We ran r2SCAN on SrMg₂CrH₈ [P3̄m1, No. 164] and found that its magnetisation μ0M is 0.19 T and its spin polarization ratio at the Fermi level is -100 %. We ran r2SCAN on Fe₅Ni₄Cu [P1̄, No. 2] and found that its magnetisation μ0M is 1.77 T and its spin polarization ratio at the Fermi level is -58 %. When MnZn₂Ga [P4/mmm, No. 123] is calculated with r2SCAN, the magnetisation μ0M is 0.65 T and the spin polarization ratio at the Fermi level is -14 %. We ran r2SCAN on Y3PdZn [Fmmm] and found that its magnetisation μ0M is 0.014 T and its spin polarization ratio at the Fermi level is -1 %.